Computed values

- AgNaCl$_{2}$ in R$\bar{3}$m: DFT-LDA conventional cell volume (hexagonal axes, Z = 3) 242.3 Å³, volume per atom 20.19 Å³
- YThFe2B2 in P4mm: r2SCAN meta-GGA unit cell volume 99.78 Å³, number of formula units Z 1
- Ga$_{4}$Fe$_{2}$Sc in I4/mmm: DFT (PBEsol) unit cell volume 197.3 Å³, number of formula units Z 2
- HfCs$_{2}$Se$_{3}$ in Cmcm: DFT (PBE) unit cell volume 924.7 Å³, number of formula units Z 4, volume per atom 38.53 Å³
- Mg2Hg3S4Te in R3m: BLYP+D3 cell volume (hexagonal axes, 30 atoms) 808.6 Å³, volume per atom 26.95 Å³
- SnCuSb in P3m1: r2SCAN meta-GGA unit cell volume (3 atoms) 70.55 Å³
- AgPd5Al in P1: EAM (force field) conventional cell volume 106.8 Å³, number of formula units Z 1
- nitinol in P4/nmm: MS0 unit cell volume (Z = 2) 53.73 Å³
- AlSc2Hf in P4/mmm: r2SCAN+SOC unit cell volume 85.25 Å³, number of atoms in the cell 4
- VPdTe$_{5}$ in Cmcm: r2SCAN+rVV10 unit-cell volume 747.3 Å³, number of atoms in the cell 28, volume per atom 26.69 Å³
- Zn$_{2}$Cd$_{2}$MgSe$_{5}$ in R3m: PET-MAD-S 1.6 (machine-learned potential) cell volume (hexagonal axes) 774.4 Å³, number of formula units Z 3
- Ga10Ge2O19 in Cmc21: HSE06 hybrid DFT unit cell volume (Z = 4) 1530 Å³
- IrNi$_{3}$Mg$_{2}$ in P6$_{3}$/mmc: r2SCAN meta-GGA unit cell volume (Z = 2) 162.5 Å³, volume per atom 13.54 Å³
- HgCu$_{2}$Br$_{3}$I in P1: GFN1-xTB (tight binding) unit-cell volume 210.1 Å³, number of formula units Z 1
- Ti2SiGe in Pmma: PET-MAD-S 1.6 (machine-learned potential) (remark: doubtful: it relaxed to a cell whose proportions differ from the given one's by over 8%) conventional cell volume 135.7 Å³, number of formula units Z 2, volume per atom 16.96 Å³
- GaIn$_{6}$ScN$_{8}$ in P3m1: DFT (PBEsol) cell volume 236.7 Å³, number of formula units Z 1
- Si$_{4}$C$_{3}$Ge in Pmm2: rev-vdW-DF2 unit-cell volume (Z = 1) 99.79 Å³, volume per atom 12.47 Å³
- Pd$_{2}$Ba$_{9}$Na$_{3}$ in P$\bar{3}$m1: r2SCAN meta-GGA volume of the conventional unit cell 756.7 Å³, number of atoms in the cell 14
- CrCa$_{2}$SbO$_{6}$ in C2/m: HISS volume of the conventional unit cell (20 atoms) 226.6 Å³
- YIr2Zn in R3m: HSE06 hybrid DFT cell volume V (hexagonal axes) 227.2 Å³, number of formula units Z 3
- Co2PoO3Cl2 in P21/m: r2SCAN+U+rVV10 cell volume V (16 atoms) 268.3 Å³
- La$_{2}$Ge$_{2}$Te in R$\bar{3}$m: GAM cell volume V (hexagonal axes, 15 atoms) 442.1 Å³
- Sn$_{2}$PdLaSi in I4mm: DFT (PBEsol) cell volume V 223.8 Å³, number of atoms in the cell 10, volume per atom 22.38 Å³
- SnSi$_{2}$O$_{6}$ in C2: DFT (PBEsol) volume of the conventional unit cell (Z = 2) 253.0 Å³, volume per atom 14.06 Å³